[Boltzmann equation in PET-OMat, on a structure that the potential relaxed and DFT didn't] chromium(III) tantalate (P2/m), temperature: 300: MLIP-BTE average phonon linewidth normalized by frequency at 300 K = 1.70 %, relative coherence contribution to the lattice thermal conductivity at 300 K (BTE, machine-learned potential) = 2.00 %, 4-phonon scattering normalised by total scattering for heat-transporting modes at 300 K (phonon Boltzmann equation, MLFF) = 6.0 %, phonon MFP at 50% of cumulative κL at 300 K from the Boltzmann transport equation with an MLIP = 46.8 nm